Within r2SCAN, Ba2SrTeO6 (space group #225) is found to have a per-atom electron population of the occupied O(2p) states of 5.2 and a DOS-weighted average of E − E_VBM over occupied O 2p states of -1.71 eV.